DFT results

trigonal TlSi₁₈As₆ [P-31m, No. 162]
functional: r²SCAN
mean surface energy of the equilibrium shape: 0.25 J/m²
share of the equilibrium shape on its main form of face: 79 %
flatness of the equilibrium shape: 7.06
elongation of the equilibrium shape: 1
sphericity of the equilibrium shape: 0.51
formation energy of a 5 nm particle: 0.068 eV per atom

AgSbO3 [Fd-3m], O 1s core level, reference: IrO2, in space group 136
functional: r²SCAN
binding energy from the valence band top: 528.93 eV
binding energy shift: -1.07 eV
initial state part of the shift: -2.53 eV
screening part of the shift: 1.46 eV

Rb3NaU3S8 [R-3m]
functional: r²SCAN+rVV10 shifted to the HSE06 gap
refractive index at 589 nm (across c): 2.73
refractive index at 589 nm (along c): 2.03

CsCa2TaO5 [Immm]
functional: r²SCAN
static permittivity: 25

orthorhombic Rb₂CaZnAs₂ [Ibam, No. 72]
functional: r²SCAN+rVV10 shifted to the HSE06 gap
theoretical onset above band gap: 0.34 eV
onset of direct absorption at 10 per μm: 2.41 eV
direct absorption at 589 nm: 3.8 per μm
efficiency of an ideal solar cell 0.5 μm thick by direct absorption: 19.6 %

monoclinic C₁₀H₁₈MnN₄O₁₀ [C2/m, No. 12]
functional: r²SCAN+U+rVV10
nearest neighbours (H–O): 0.98 Å
nearest neighbours (H–C): 1.08 Å
nearest neighbours (C–O): 1.24 Å
nearest neighbours (N–C): 1.33 Å
nearest neighbours (C–C): 1.38 Å
nearest neighbours (Mn–O): 2.19 Å

tetragonal Sc₅Ag₄Au [P4/mmm, No. 123]
functional: r²SCAN
reflectance (450 nm): 37 %
reflectance (550 nm): 30 %
reflectance (633 nm): 44 %
reflectance (650 nm): 47 %

Rb3Tl3PbCl8 [R-3m]
functional: r²SCAN+rVV10
volume: 36 Å³/atom

monoclinic Li₄Ag₃AuS₄ [C2/m, No. 12]
functional: EV93
hole mass (harmonic mean over directions): 0.529 m_e

Pm-3m CsBr(110) on F-43m InP(110)
functional: r²SCAN+rVV10
work of separation: 0.383 J/m²
shortest distance across: 3.25 Å
interface dipole: -1.67 eV

glassy Ni₄₀W₃₀B₂₀P₁₀
functional: r²SCAN
remark: a learned potential made the glass
harmonic heat capacity (100 K): 0.141 J/(g K)
harmonic heat capacity (150 K): 0.189 J/(g K)
harmonic heat capacity (200 K): 0.220 J/(g K)
harmonic heat capacity (250 K): 0.240 J/(g K)
harmonic heat capacity (300 K): 0.254 J/(g K)
harmonic heat capacity (400 K): 0.270 J/(g K)

monoclinic C₁₆H₁₇NO [P2₁, No. 4]
functional: r²SCAN+rVV10
hole mass (along b): 2.3 m_e
hole mass (at 7° from [10−1]): 5.0 m_e
hole mass (along [101]): 13 m_e

monoclinic Mg₂Co₂Si₃ [C2/m, No. 12]
functional: r²SCAN
mean distance from the Co site to its 10 nearest neighbours: 2.500 Å

monoclinic Rb₂CdThO₄ [P2/m, No. 10]
functional: r²SCAN
electron density of states mass: 0.38 m_e
effective density of conduction states at 300 K: 5.8e+18 per cm³
distance to the next conduction band: 1.26 eV
hole mass: 2.7 m_e
hole density of states mass: 6.1 m_e
effective density of valence states at 300 K: 3.7e+20 per cm³

delta-Ti₃Hg [Pm-3m, No. 221]
functional: r²SCAN
mean Bader charge (Ti): 0.73 e
mean Bader charge (Hg): -2.19 e

YRu2As2 [I4/mmm]
functional: r²SCAN
interband ε2 (3 eV): 11
interband ε2 (5 eV): 9.0

monoclinic CaIn₂F₈ [C2/m, No. 12], O_F center, 8j site at (0.14, 0.19, 0.32), most favorable growth conditions for the defect
functional: r²SCAN with HSE06 band edges
remark: further charges may be stable
formation energy with Fermi level at valence band top (charge +3): -2.41 eV
formation energy with Fermi level at valence band top (charge +2): -1.35 eV
formation energy with Fermi level at valence band top (charge 0): 1.99 eV
formation energy with Fermi level at valence band top (charge -1): 5.96 eV

bixbyite In₂O₃, Hf_In–Mo_In center
functional: r²SCAN
remark: Hf_In–Mo_In(+4) may not be converged
transition level above valence band (+4/+3): 0.77 eV

rhombohedral MgCdTe₂ [R3m, No. 160], Te_Cd center
functional: r²SCAN+rVV10 with HSE06 band edges
remark: further charges may be stable
transition level above valence band (+2/+1): 0.24 eV
transition level below conduction band (+2/+1): 1.97 eV
transition level above valence band (+1/0): 0.64 eV
transition level below conduction band (+1/0): 1.57 eV
transition level above valence band (0/-2): 1.53 eV
transition level below conduction band (0/-2): 0.69 eV

hexagonal HoIrSn [P-62m, No. 189]
functional: r²SCAN
mean Bader charge (Ho): 1.62 e
mean Bader charge (Ir): -1.74 e
mean Bader charge (Sn): 0.12 e

monoclinic Ba₄CeRh₃O₁₂ [C2/m, No. 12]
functional: r²SCAN
energy of formation: -2.3 eV/atom

Ta3Mo8 [C2/m]
functional: r²SCAN
interband ε2 (3 eV): 23
interband ε2 (5 eV): 21

junction between Ga₀.₈₁₂₅In₀.₁₈₇₅As and Ga₀.₉₃₇₅Al₀.₀₆₂₅As on a (001) GaAs substrate
functional: HSE06 + spin-orbit coupling
electron barrier from the first layer into the second: 0.226 eV
hole barrier from the first layer into the second: 0.113 eV
theoretical first layer's gap: 1.03 eV
theoretical second layer's gap: 1.37 eV

monoclinic Mg₄SnTe₄Se [Cm, No. 8]
functional: PET-OMat-S (machine-learned potential)
energy of formation: -0.8 eV/atom